Calculated properties

| Compound | Space group | Method | Result |
|---|---|---|---|
| Zr2CoNiIn | Cmmm | PBEsol | cell volume (20 atoms) 331.4 Å³; volume per atom 16.57 Å³ |
| BaFCl | P4/nmm | PET-OMat-S (machine-learned potential) | cell volume 145.9 Å³; number of formula units Z 2; volume per atom 24.32 Å³ |
| CoWP | Pnma | PET-OMat-S (machine-learned potential) | cell volume (Z = 4) 146.7 Å³; volume per atom 12.23 Å³ |
| V3Mo3Ge2 | R32 | MACE-MPA-0 (machine-learned potential) | cell volume (hexagonal axes) 344.4 Å³; number of atoms in the cell 24; volume per atom 14.35 Å³ |